Simulation summary

- holmium ferrite perovskite: r²SCAN+U ratio of bulk modulus to shear modulus 2.14, longitudinal elastic wave velocity (vl) 6.34 km s⁻¹, transverse elastic wave velocity vt 3.40 km s⁻¹, average speed of sound 3.80 km s⁻¹, T_Debye 506 K, minimum lattice thermal conductivity κ_min 1.5 W m-1 K-1
- LaCu₄GeP₂ in P4/nmm, neutral V_Cu, Cu-rich limit: r2SCAN formation energy E_f 0.15 eV
- Ni2SiO4 in Pnma: r²SCAN+U total magnetic moment per atom 0.00 μ_B/atom
- CaB₂C₆ in P6/mmm, temperature: 300: Boltzmann equation in r²SCAN+rVV10 average phonon linewidth-to-frequency ratio at 300 K from the Boltzmann transport equation with r2SCAN 0.96 %, ratio of coherence conductivity κc to total lattice thermal conductivity κL at 300 K (BTE with the r2SCAN functional) 1.34 %